First-principles data

Formula; Space group; Case; Functional; Remark; Result; lab value
Rb3AsO3S; P21/m; -; r2SCAN shifted to the HSE06 gap; -; "refractive index at 589 nm (along b) 1.71; refractive index at 589 nm (at 48° from c) 1.71; refractive index at 589 nm (at 37° from a) 1.81"; -
tetragonal AgLaOS (001) grown on tetragonal AlGaAs₂ (001) [zincblende (100)]; -; -; r2SCAN+rVV10; -; "work of separation 1.64 J/m²; shortest distance across 2.29 Å; interface dipole -0.26 eV"; -
Ge; P6̄2m; -; r²SCAN; -; "density 6.397 g/cm³; mean distance to the nearest neighbour 2.868 Å; lattice constant a 8.105 Å; lattice constant c 2.983 Å; mean distance from the Ge site to its first shell of neighbours 2.994 Å"; Ge (diamond cubic, Fd-3m): density 5.36 g/cm³
chalcopyrite-type ZnGeP₂; -; Sb on the Ge site, growth conditions giving the lowest defect formation energy; r2SCAN with HSE06 band edges; -; formation energy with Fermi level in mid gap 1.30 eV; -
Ag6 In1 Mg8; R3̄; -; r²SCAN; -; "wavelength (dip in reflectance) 480 nm; reflectance (dip in reflectance) 62 %"; -
HgMn3Te4; P-4m2; -; r2SCAN+rVV10; -; bulk modulus 42 GPa; -
Rb3Au2I; I4/mmm; -; r²SCAN; -; "energy above hull 64 meV/atom; cohesive energy 2.45 eV/atom; density 4.73 g/cm³; formation energy with spin-orbit coupling -0.680 eV/atom"; -
Ge3 Li8 Zn2; R3̄c; -; r²SCAN; -; "states at the Fermi level per eV per atom of its element (Zn 3d) 0.008; states at the Fermi level per eV per atom of its element (Ge 4s) 0.003; states at the Fermi level per eV per atom of its element (Ge 4p) 0.26"; -
Ba3Bi4; Cmcm; -; r2SCAN+rVV10; -; "shear modulus 17.0 GPa; Young's modulus 43.6 GPa; Poisson ratio 0.29; density 7.54 g/cm³; hydrostatic bulk modulus 34.0 GPa; universal anisotropy index 0.14"; -
Ac1 Fe1 H6 Na1; P3m1; neutral H vacancy (site 2 of 2), relative to the pure elements, supercell of 27 atoms; HSE; doubtful: it includes the strain energy of another functional's geometry; formation energy 1.5 eV; -
Co1 La4 O8; C2/c; -; r2SCAN+U; -; "field gradient Vzz (Co) -5.52 ×10²¹ V/m²; field gradient's asymmetry (Co) 0.01; quadrupole coupling size (Co) 56.0 MHz; highest NQR line (Co) 12.0 MHz"; -
Ge3 Rh1 Ru2; P2₁2₁2₁; -; r²SCAN; -; "density 10.03 g/cm³; energy above competing phases 53 meV/atom; cohesive energy 5.26 eV/atom; states at Fermi level 0.33 per eV per atom"; -
Ba4 O12 Ru3 Y1; Cm; -; r²SCAN; -; Curie Weiss temperature -352 K; -
Sr2Zn3Al5; Ibam; -; r²SCAN; -; "states at the Fermi level per eV per atom of its element (Sr 4d) 0.42; states at the Fermi level per eV per atom of its element (Zn 3d) 0.012; states at the Fermi level per eV per atom of its element (Al 3p) 0.38"; -
La2RhIr4Ge3; P-4m2; -; r²SCAN; -; "plasma frequency 2.43 eV; rms Fermi velocity 3.01 ×10⁵ m/s; resistivity times mean free path 29.3 ×10⁻¹⁶ Ω m²; lowest plasma frequency 1.67 eV; highest plasma frequency 2.73 eV; resistivity times mean free path along best axis 24.4 ×10⁻¹⁶ Ω m²"; -
Pt2 Sc1 Zr1; Cmcm; -; r²SCAN; -; "mean Bader basin volume (Sc) 9.8 Å³; mean Bader basin volume (Zr) 13.7 Å³; mean Bader basin volume (Pt) 25.1 Å³"; -
Li7 O6 Tc1; R3; -; r²SCAN; -; magnetic moment 0.1 μB per atom; -
Mg1 Ni6 Zn6; Immm; -; r²SCAN; -; volume 13 Å³ per atom; -
cubic In₂O₃ (100) grown on cubic SnTe (100); -; -; r2SCAN+rVV10; -; shortest distance across 2.04 Å; -
Al1 P1 S4; P222; -; r2SCAN+rVV10; -; "elastic constant (C11) 67.4 GPa; elastic constant (C12) -0.4 GPa; elastic constant (C13) 6.7 GPa; elastic constant (C22) 67.8 GPa; elastic constant (C23) 7.2 GPa; elastic constant (C33) 11.7 GPa"; -
Ca2 Ga1 N1 Sn1; P2₁/m; -; r²SCAN; -; "shear modulus 34.0 GPa; Young's modulus 83.9 GPa; Poisson ratio 0.23; density 4.20 g/cm³; hydrostatic bulk modulus 50.8 GPa; universal anisotropy index 0.48"; -
Bi2 Ga1 In1 Mg4 N8; Pm; -; MACE-MPA-0 (machine-learned potential); -; lowest optical phonon at the zone centre (negative if imaginary) 67.72 cm⁻¹; -
C₁₃H₁₂CrO₅; P1̄; -; r2SCAN+rVV10 shifted to the HSE06 gap; -; "refractive index at long wavelengths 1.83; electronic permittivity 3.36; refractive index at 589 nm 1.89; birefringence at long wavelengths 0.092; birefringence at 589 nm 0.132; Abbe number 19"; -
Ni15 Si4 Ti1; P4/mmm; -; r²SCAN; -; "density 8.16 g/cm³; energy above competing phases 5 meV/atom; cohesive energy 5.10 eV/atom; states at Fermi level 0.48 per eV per atom"; -